At the r2SCAN+rVV10 level, Fddd TiGe2(010) on Fm-3m DyH2(110), fit 3 shows a work per unit area to separate the interface into two free surfaces of 1.75 J m⁻², a shortest film–substrate distance of 1.82 Å and a Φ(TiGe2) − Φ(DyH2) of 2.83 eV.

At the r2SCAN+rVV10 level, Pbcn BiVO4(010) on Pnna GeAsSe(001) shows a work per unit area to separate the interface into two free surfaces of 0.37 J m⁻², a shortest film–substrate distance of 3.03 Å and an interfacial dipole shift of 0.43 eV.

At the r2SCAN+rVV10 level, GeO2(110) (P42/mnm)/CrN(100) (Fm-3m) shows a work per unit area to separate the interface into two free surfaces of 1.51 J m⁻², a shortest film–substrate distance of 1.96 Å and an interfacial dipole shift of 1.84 eV.

At the r2SCAN+rVV10 level, Pca21 HfO2(210) on Pmc21 AlGaN2(100) [wurtzite (11-20)] shows a work per unit area to separate the interface into two free surfaces of 2.21 J m⁻², a shortest film–substrate distance of 1.81 Å and an interfacial dipole shift of -0.263 eV.